crystal  symmetry  system  method  remark  result
SnRuIrO6  P4_2nm  -  DFT-r2SCAN  -  ΔHf -1.3 eV per atom
zirconium disilicide  Cmcm  under biaxial strain of -3% in the (001) plane, other dimensions fixed  r2SCAN+rVV10  -  mean density of states in a window of roughly ±0.2 eV centred on EF 0.172 states/eV per atom; strain-induced change in total energy 30.22 meV atom⁻¹; average in-plane stress (tensile positive) -10.38 GPa
Be2PN3  Cmc2_1  Be self-interstitial  DFT-HSE06  -  transition level (2+/0) above Ev 4.15 eV; transition level (2+/0) below Ec 2.18 eV; acceptor level (0/-) above Ev 5.66 eV; acceptor level (0/-) below Ec 0.67 eV
La2Au4Ga3Sn  P-4m2  -  DFT-r2SCAN  -  reflectance at a wavelength of 450 nm 48 %; reflectance at a wavelength of 550 nm 56 %; reflectance at a wavelength of 633 nm 59 %; reflectance at a wavelength of 650 nm 59 %
RhO2 on Ge(110)  -  -  DFT-r2SCAN  -  energy per unit interface area -2.88 J/m2
LiU2O6  Pnn2  -  r2SCAN+U  -  opposite-spin valence band edge below the VBM 0.72 eV; fully spin-polarised energy range at the bottom of the conduction band 0.02 eV
Mn2HfWO6  P1  -  r2SCAN+U  -  average volume per atom 12 Å³/atom
KPrF4  Pnma  300 K  DFT-r2SCAN  -  a-axis phonon thermal conductivity κph 2.4 W/mK; b-axis lattice thermal conductivity 3.9 W/mK; phonon thermal conductivity parallel to c 1.5 W/mK
AgCdInS3  Cm  Li on Cd's site, in the growth that favours it most  r2SCAN+rVV10 with HSE06 band edges  further charges may be stable  formation energy ΔEf with the Fermi level at the center of the bandgap 0.30 eV
Nb3WSe8  Cm  -  r2SCAN+rVV10  -  barrier height for layer gliding 1.74 meV Å⁻²; interlayer slip barrier (harder-to-shear interface if there are two) 1.74 meV Å⁻²
SrCaMgSbAs  Cmc2_1  vacant Ca site  r2SCAN+rVV10 with HSE06 band edges  further charges may be stable  emission bandwidth at 300 K for electron capture by a center of charge +2 0.37 eV
AsSe2  C2/m  vacant Se site, 4i position, fractional coordinates 0.47, 0, 0.17  r2SCAN+rVV10 with HSE06 band edges  further charges may be stable; By its imaginary polar vibration the perfect crystal would distort at 0 K, and these numbers are for the undistorted form  transition level (0/2-) above Ev 0.39 eV; transition level (0/2-) below Ec 0.72 eV
La8RuRh2Ir  P2/m  Ir-193 Moessbauer spectrometry  DFT-r2SCAN  -  Ir Mössbauer shift δ (w.r.t. Ir metal) 3.70 mm/s
CuIn2PSe2  I-4m2  (001) surface plane, terminated by half a layer of Cu, with Se beneath  r2SCAN+rVV10  -  directionally averaged tensile surface stress 0.2 N/m
V2WNb2  R-3m  -  DFT-HSE06  -  elastic stiffness coefficient c33 245.4 GPa; elastic stiffness coefficient c44 66.48 GPa; Poisson's ratio (Hill) 0.389; polycrystalline longitudinal elastic wave velocity vl 5.248 km s⁻¹; shear sound speed (polycrystalline) 2.238 km s⁻¹; Debye temperature from elastic wave velocities 302.2 K
ZrGa2-type TiAl2  -  biaxially strained by +1.5% in the (100) plane  DFT-HSE06  -  theoretical energy gap 0.0 eV
1T-HfS2  P-3m1  -2% uniaxial strain along [0001]  DFT-r2SCAN  -  me* 0.60 m_0
Sr2CaO3  P-3m1  substitutional N impurity at the O site, Wyckoff position 2d (1/3, 2/3, 0.85), most favorable growth conditions for the defect  r2SCAN with HSE06 band edges  -  formation energy at the VBM for charge state +2 -0.87 eV; formation energy at the VBM for charge state +1 -0.11 eV; formation energy at the VBM for charge state 0 1.08 eV; formation energy at the VBM for charge state -1 3.62 eV
lead diselenide  I4/mcm  substitutional Bi impurity at the Pb site, 1 in every 8 substituted  DFT-HSE06  -  theoretical energy gap between occupied and unoccupied states 0.000 eV
AgSnF6  P-1  -  r2SCAN shifted to the HSE06 gap  -  direct-transition absorption onset at α = 1 × 10⁴ cm⁻¹ 2.97 eV; theoretical absorption threshold measured from the band-gap energy 0.09 eV; direct-transition absorption onset at α = 10 × 10⁴ cm⁻¹ 3.00 eV; coefficient of direct absorption for 589 nm light 0.00 per μm; ideal solar cell efficiency for a 0.5 μm thick absorber with direct absorption only 3.4 %
WIrGe  F-43m  -  vdW-DF3-opt2  -  mean density of states in a window of roughly ±0.2 eV centred on EF 0.784 states/eV per atom; mean Fermi velocity ⟨vF⟩ 3.501 10⁵ m/s
YWN3  Ama2  (010) surface plane, 14.5-Å-thick slab  DFT-r2SCAN  -  surface electron affinity (EA) 3.1 eV
BaSrOTe  Cmcm  -  r2SCAN+rVV10  -  ΔE_hull 96 meV atom⁻¹; atomization energy per atom 4.86 eV per atom; crystallographic density Dx 5.04 g/cm³; formation energy with SOC -2.479 eV per atom
K4TlF5  Immm  -  DFT-HSE06  -  theoretical energy gap 4.6 eV